DFT results

orthorhombic BaAg<sub>2</sub>TeSe<sub>4</sub> (space group I222) by hybrid DFT (HSE06) => theoretical bandgap 0.25 eV
HfZr6In5 (space group P2/m) by DFT (r2SCAN) => average Hf Bader charge 0.24 e, average Zr Bader charge 0.78 e, average In Bader charge -0.99 e